Computed values

| formula | space group | method | remark | result |
|---|---|---|---|---|
| Sc3InS6 | R3 | r²SCAN+rVV10+SOC | - | cell volume V (hexagonal axes) 637.8 Å³; number of formula units Z 3; volume per atom 21.26 Å³ |
| lanthanum scandium sulfide LaScS2 | R3m | PET-OMat-S (machine-learned potential) | - | cell volume V (hexagonal axes) 259.8 Å³; number of atoms in the cell 12 |
| vanadium iron phosphide V2Fe21P6 | Fm-3m | GGA-PBE | - | cell volume V (116 atoms) 1340 Å³ |
| Sn2SeTe | Pmm2 | rMS-RPBEl | - | cell volume V (4 atoms) 121.3 Å³; volume per atom 30.32 Å³ |
| HgZnSe2 | P63mc | Stillinger-Weber (force field) | - | cell volume V 202.2 Å³; number of atoms in the cell 8 |
| SiO2 | C2221 | rigid-ion Morse (force field) | - | cell volume V 364.9 Å³; number of formula units Z 8 |
| K2MnCl4F2 | C2/m | r²SCAN+U | - | cell volume V (Z = 2) 410.9 Å³; volume per atom 22.83 Å³ |
| PdSi2 | Pnnm | HISS | - | cell volume V 92.94 Å³; number of atoms in the cell 6 |
| praseodymium vanadium phosphide PrVP | Pnma | GGA-PBE | - | cell volume V (12 atoms) 236.8 Å³ |
| LiSn2SbTe4 | P2/m | r²SCAN+rVV10 | - | cell volume V (Z = 1) 237.1 Å³ |
| In2Cu2Pt2TiHf | I-4 | BEEF-vdW | - | cell volume V 569.0 Å³; number of atoms in the cell 32; volume per atom 17.78 Å³ |
| Tl3Sn2Bi4 | Cccm | r²SCAN+rVV10 | - | cell volume V (Z = 4) 1089 Å³ |
| Cs2AsF7 | R-3 | r²SCAN | - | cell volume V (hexagonal axes) 599.4 Å³; number of formula units Z 3 |
| tellurium (Te) | Pmma | PBE+D3(BJ) | doubtful | cell volume V (4 atoms) 127.1 Å³ |
| calcium beryllium germanide CaBeGe | I4_1md | r²SCAN | - | cell volume V 230.0 Å³; number of atoms in the cell 12 |
| Mg2Cd2SeTe3 | P3m1 | HSE | - | cell volume V (8 atoms) 261.2 Å³; volume per atom 32.65 Å³ |